Computed values

crystal	space group	functional	L* value	CIE a*	b* value	chroma C*
tetragonal SrYZn2	P4/mmm	DFT (r2SCAN)	78	-1	0.00	1
rhombohedral CaZr4Se8	R-3m	r2SCAN+rVV10	67	-11	14	18
tetragonal Pt4Cu3Si	I4/mmm	DFT (r2SCAN)	80	4	2	4
monoclinic TiNi6Zn5	P2/m	DFT (r2SCAN)	81	0.00	5	5
rhombohedral La2NSe	R-3m	DFT (r2SCAN)	42	-2	-21	21
BaPd2InSb	P4/nmm	r2SCAN+rVV10	80	0.00	15	15
monoclinic La2RuZn2	C2/m	DFT (r2SCAN)	80	1	0.00	1
tetragonal In15GaBi4	P4/mmm	r2SCAN+rVV10	92	-1	-1	1